First-principles data

rhombohedral PtVS2 (R-3m, #166) / DFT (r2SCAN) / nearest neighbours (Pt–S): 2.27 Å / nearest neighbours (V–S): 2.32 Å
orthorhombic Ba2CaAlSn2 (Ibam, #72) / DFT (r2SCAN) / nearest neighbours (Al–Sn): 2.95 Å / nearest neighbours (Ca–Sn): 3.15 Å / nearest neighbours (Ba–Sn): 3.48 Å
orthorhombic CaZnIn (Pnma, #62) / DFT (r2SCAN) / nearest neighbours (Zn–In): 2.72 Å / nearest neighbours (Ca–Zn): 3.22 Å
hexagonal Pr3WO6Cl3 (P6_3/m, #176) / DFT (r2SCAN) / nearest neighbours (W–O): 1.93 Å / nearest neighbours (Pr–O): 2.42 Å / nearest neighbours (Pr–Cl): 2.95 Å
LiPbSbS3 (P21/m) / DFT (r2SCAN) / nearest neighbours (Li–S): 2.37 Å / nearest neighbours (Sb–S): 2.52 Å / nearest neighbours (Pb–S): 2.75 Å
triclinic NaNpO2(AsO4) (P-1, #2) / DFT (r2SCAN) / nearest neighbours (As–O): 1.68 Å / nearest neighbours (Np–O): 1.77 Å / nearest neighbours (Na–O): 2.29 Å
Gd5V2O12 (C2) / r²SCAN+U / nearest neighbours (V–O): 1.75 Å / nearest neighbours (Gd–O): 2.31 Å
Sr3Pd3Cu2 (Cmcm) / DFT (r2SCAN) / nearest neighbours (Pd–Cu): 2.56 Å / nearest neighbours (Sr–Pd): 3.09 Å
hexagonal YMg14Ga (P-6m2, #187) / DFT (r2SCAN) / nearest neighbours (Mg–Ga): 3.06 Å / nearest neighbours (Mg–Mg): 3.08 Å / nearest neighbours (Y–Mg): 3.21 Å
tetragonal YAuBi2 (P4/nmm, #129) / r²SCAN+rVV10 / nearest neighbours (Au–Bi): 2.97 Å / nearest neighbours (Y–Au): 3.22 Å / nearest neighbours (Bi–Bi): 3.24 Å
C10H10F6N2Ti (Ibam) / r²SCAN+rVV10 / nearest neighbours (N–H): 1.03 Å / nearest neighbours (H–C): 1.08 Å / nearest neighbours (C–C): 1.38 Å / nearest neighbours (Ti–F): 1.86 Å
TlFe2SnCl8 (P1) / r²SCAN+U+rVV10 / nearest neighbours (Fe–Cl): 2.18 Å / nearest neighbours (Sn–Cl): 2.56 Å / nearest neighbours (Tl–Cl): 3.13 Å
trigonal MgIr2Zn3Si2 (P3m1, #156) / DFT (r2SCAN) / nearest neighbours (Ir–Si): 2.35 Å / nearest neighbours (Zn–Zn): 2.64 Å / nearest neighbours (Mg–Zn): 2.70 Å
monoclinic ZnGa4Sn (C2/m, #12) / DFT (r2SCAN) / nearest neighbours (Ga–Ga): 2.55 Å / nearest neighbours (Zn–Ga): 2.61 Å / nearest neighbours (Ga–Sn): 2.89 Å
Ti5AuAl2 (I4/mmm) / DFT (r2SCAN) / nearest neighbours (Al–Al): 2.83 Å / nearest neighbours (Ti–Au): 2.83 Å / nearest neighbours (Ti–Ti): 2.83 Å
orthorhombic LaMgSi (Pnma, #62) / DFT (r2SCAN) / nearest neighbours (Mg–Si): 2.75 Å / nearest neighbours (La–Si): 3.17 Å
monoclinic Rb2KUCl6 (C2/m, #12) / r²SCAN+U / nearest neighbours (U–Cl): 2.77 Å / nearest neighbours (K–Cl): 3.05 Å / nearest neighbours (Rb–Cl): 3.29 Å
cubic BiMn6O8(PO4) (F-43m, #216) / r²SCAN+U / nearest neighbours (P–O): 1.53 Å / nearest neighbours (Mn–O): 2.00 Å / nearest neighbours (Bi–O): 2.41 Å
Ca3La4O9 (R3) / DFT (r2SCAN) / nearest neighbours (Ca–O): 2.26 Å / nearest neighbours (La–O): 2.28 Å
monoclinic NaTi5Se8 (C2/m, #12) / DFT (r2SCAN) / nearest neighbours (Ti–Se): 2.48 Å / nearest neighbours (Na–Se): 3.34 Å
cubic Pd3Zn (Pm-3m, #221) / DFT (r2SCAN) / nearest neighbours (Pd–Pd): 2.74 Å / nearest neighbours (Pd–Zn): 2.74 Å
CsCrTe2 (R3m) / r²SCAN+rVV10 / nearest neighbours (Cr–Te): 2.79 Å / nearest neighbours (Cs–Te): 3.72 Å
tetragonal Al11S16 (P-4m2, #115) / DFT (r2SCAN) / nearest neighbours (Al–S): 2.25 Å
Cs4NiP2S8 (P-1) / r²SCAN+rVV10 / nearest neighbours (P–S): 2.01 Å / nearest neighbours (Ni–S): 2.20 Å / nearest neighbours (Cs–S): 3.45 Å
monoclinic Ac2CuPdO6 (P2_1/c, #14) / r²SCAN+U / nearest neighbours (Cu–O): 1.98 Å / nearest neighbours (Pd–O): 2.01 Å / nearest neighbours (Ac–O): 2.54 Å
C18H10BF2N3 (P-1) / r²SCAN+rVV10 / nearest neighbours (C–H): 1.08 Å / nearest neighbours (C–N): 1.16 Å / nearest neighbours (C–C): 1.37 Å / nearest neighbours (B–F): 1.39 Å
trigonal Th2PaS3 (P-3m1, #164) / DFT (r2SCAN) / nearest neighbours (Pa–S): 2.77 Å / nearest neighbours (Th–S): 2.85 Å
orthorhombic BaMgPd (Pnma, #62) / DFT (r2SCAN) / nearest neighbours (Mg–Pd): 2.75 Å / nearest neighbours (Ba–Pd): 3.32 Å
tetragonal MgRh4Al3 (P4/mmm, #123) / DFT (r2SCAN) / nearest neighbours (Rh–Al): 2.57 Å / nearest neighbours (Mg–Rh): 2.62 Å
monoclinic CoRuSb4 (P2/m, #10) / DFT (r2SCAN) / nearest neighbours (Co–Sb): 2.54 Å / nearest neighbours (Ru–Sb): 2.65 Å
cubic ScRuIrSn (F-43m, #216) / DFT (r2SCAN) / nearest neighbours (Ru–Sn): 2.76 Å / nearest neighbours (Sc–Ir): 2.76 Å / nearest neighbours (Sc–Ru): 2.76 Å
tetragonal EuPdSi3 (I4mm, #107) / DFT (r2SCAN) / nearest neighbours (Pd–Si): 2.42 Å / nearest neighbours (Eu–Si): 3.17 Å